Simulation summary

With RPBE, we obtain for the (021) surface plane of Hf3UC4 (Cmmm) an adsorption energy of N by RPBE of -0.71 eV. Calculations on the (100) surface of Th2Zr3Si4 (P21/c) with RPBE yield an adsorption energy of N by RPBE of -1.36 eV. With RPBE, we obtain for the (10-10) surface plane of NiAs-type ScTe an adsorption energy of N by RPBE of -1.15 eV. With RPBE, we obtain for ThRu2Si2 (Fddd) (slab: large) (remark: −1.38 eV on another face) an adsorption energy of N by RPBE of -1.05 eV. With RPBE, we obtain for the (100) surface of CaGdTl2 (P4/mmm) (remark: relaxed again to a volume 8% larger than its try's) an adsorption energy of N by RPBE of -1.00 eV. With RPBE, we obtain for the (110) surface plane of Ni4MnTh (Cmmm) an adsorption energy of N by RPBE of -1.40 eV. Calculations on the (110) surface plane of Heusler GaZrNi2 (Fm-3m) with RPBE yield an adsorption energy of N by RPBE of -1.53 eV. With RPBE, we obtain for the (001) surface plane of IrOs2W (P2/m) (slab: large) an adsorption energy of N by RPBE of -1.02 eV, an adsorption energy of O by RPBE of -0.28 eV and an adsorption energy of N less that of O by RPBE of -0.74 eV.